DFT results

InPtY2 (space group P4/mmm) | r2SCAN | D(E_F): 0.52 per eV per atom
ZnPd4Mn (space group C2/m) | r2SCAN | D(E_F): 0.32 per eV per atom